Computed values

Calculations on AlN7Sc5Y [R3m] with r2SCAN yield a volume of 11.4 Å³ per atom. With HSE06+SOC, we obtain for Ca2MgSb2 [Cmc2_1] a Seebeck coefficient along a at zero doping and T = 600 K of -648 μV/K, a Seebeck coefficient along a at zero doping and T = 900 K of -464 μV/K, a Seebeck coefficient along c at zero doping and T = 600 K of 479 μV/K and a Seebeck coefficient along c at zero doping and T = 900 K of 308 μV/K. With PBEsol, we obtain for copper germanium selenide [Cc] (+3.6% shear strain between [100] and [010]) an E_strained − E_unstrained of 2.839 meV/atom and a shear stress σ_s of 1.176 GPa. Calculations on barium hexafluoroplumbate(IV) [R-3m] with r2SCAN yield a mean Bader basin volume V_Bader of Ba of 23.6 Å^3, a mean Bader basin volume V_Bader of Pb of 13.1 Å^3 and a mean Bader basin volume V_Bader of F of 15.0 Å^3. Calculations on BiCuSnTe3 [P2_1/m] with r2SCAN+rVV10 yield a Bi 6s contribution to N(E_F) in states per eV per Bi atom of 0.005, a Bi 6p contribution to N(E_F) in states per eV per Bi atom of 0.39, a Cu 3d contribution to N(E_F) in states per eV per Cu atom of 0.23, a Sn 5s contribution to N(E_F) in states per eV per Sn atom of 0.015, a Sn 5p contribution to N(E_F) in states per eV per Sn atom of 0.38 and a Te 5s contribution to N(E_F) in states per eV per Te atom of 0.023. With r2SCAN, we obtain for FO3TaZn [P-1] a Zn-site V_zz of -10.7 ×10²¹ V/m², a zinc electric field gradient (EFG) asymmetry parameter of 0.31, an absolute value of eQV_zz/h at the zinc nucleus of 31.4 MHz, a highest NQR transition frequency for Zn of 9.26 MHz, a Ta-site V_zz of 12.2 ×10²¹ V/m² and a tantalum electric field gradient (EFG) asymmetry parameter of 0.42. Calculations on K3AgZn2Se4 [Cm] with r2SCAN yield a formation enthalpy of -0.96 eV/atom. With r2SCAN+rVV10, we obtain for the CaTiO3 (010) [Pnma]/CdP2 (100) [Pna2_1] interface a work of separation of 0.824 J/m², a minimum atom–atom distance between film and substrate of 2.25 Å and an interface dipole of -0.117 eV.